{"compound": "BeCdSi2P4", "space_group": "I-4", "method": "ensemble Monte Carlo (on r2SCAN's valleys corrected by HSE06)", "drift velocity of electrons in an electric field of 100 kV/cm [10⁷ cm/s]": 1.02}